First-principles data

compound  symmetry  case  method  ΔE_f [eV atom⁻¹]
tetragonal CuCd2AlTe4  I-4  -  r²SCAN  -0.49
tetragonal KMn2S2  I4/mmm  -  GGA-PBE  -0.76
LiLa2N6  C2/m  -  r²SCAN  -0.71
cubic LiYbSb  F-43m  -  r²SCAN  -0.93
monoclinic TiMo2SnS8  C2/m  -  GGA-PBE  -0.66
orthorhombic K2CuBi  Cmcm  -  GGA-PBE  -0.23
SrIr3Sn4  P4/mmm  -  r²SCAN  -0.38
GdBiV2O8  I-4  -  r²SCAN  -2.67
monoclinic Tl2YSbS4  P2/c  -  r²SCAN  -1.05
Na2LiHg  F-43m  -  r²SCAN  -0.14
ZrNb5CN5  P3m1  -  r²SCAN  -1.29
monoclinic WMo3Te5Se3  Pm  -  rev-vdW-DF2  -0.36
tetragonal YNbO4 (yttrium orthoniobate)  P-4m2  -  r²SCAN  -3.22
rhombohedral Zr4Al3C6  R3m  -  r²SCAN  -0.53
orthorhombic Cu3Te2S  Amm2  -  GGA-PBEsol  -0.08
tetragonal NiCu2Zn  P4/mmm  -  GGA-PBEsol  -0.13
TiAsTe  Immm  -  r²SCAN  -0.76
hexagonal LiBa2Mg2N3  P6_3/mmc  -  r²SCAN  -0.59
YTh  P4/mmm  -  GGA-PBEsol  0.05
monoclinic Li2MoF5  C2/m  -  r²SCAN  -2.84
triclinic Nb2(TeO6)(SeO3)2  P-1  spin-unpolarized  HSE06+D3  -1.52
orthorhombic YScS3  Pnma  -  HSE06  -2.23
tetragonal LiTaN2  I4_1/amd  -  optB86b-vdW  -1.24
tetragonal CuGaI4  P-42c  -  r²SCAN+rVV10  -0.44